Simulation summary

* HoCo12B6 (space group R-3m): r2SCAN energy above hull 26 meV/atom, states at Fermi level 0.59 per eV per atom, unenhanced Sommerfeld coefficient 26.2 mJ/(mol K²), density 8.43 g/cm³, net moment without 4f moments 9.56 μB per formula unit
* LaScMg2 (space group P4/mmm): r2SCAN energy above hull 54 meV/atom, cohesive energy 2.90 eV/atom, states at Fermi level 0.97 per eV per atom, unenhanced Sommerfeld coefficient 9.16 mJ/(mol K²), density 3.54 g/cm³
* CrZn5 (space group Cmmm): r2SCAN energy above hull 53 meV/atom, cohesive energy 1.81 eV/atom, states at Fermi level 0.32 per eV per atom, unenhanced Sommerfeld coefficient 4.50 mJ/(mol K²), density 7.40 g/cm³
* Ta4CoRu7Al4 (space group P-43m): PBEsol+DMFT electronic heat capacity coefficient γ 17.79 mJ/(mol K²)